Simulation summary

crystal & space group & method & Re ε$_r$ at 633 nm wavelength & ε$_2$ at 633 nm \\
\hline
Cu$_2$AsSe$_2$S & Cmc2$_1$ & DFT (r2SCAN) & 6.4 & 2.5 \\
BaRhZn$_2$ & Cmcm & DFT (r2SCAN) & -4.1 & 16 \\
Lu$_2$Ni$_2$Al & Immm & DFT (r2SCAN) & -3.3 & 17 \\
LaGeF & Cmcm & DFT (r2SCAN) & 11 & 12 \\
CaSnGe & P3m1 & DFT (r2SCAN) & 23 & 13 \\
HfCo$_2$Pd & P4/mmm & DFT (r2SCAN) & 22 & 29 \\
Sc$_3$BC$_3$ & Cmcm & DFT (r2SCAN) & 5.8 & 10 \\
Ti$_5$Sn$_3$P & P6$_3$/mcm & DFT (r2SCAN) & -0.68 & 18 \\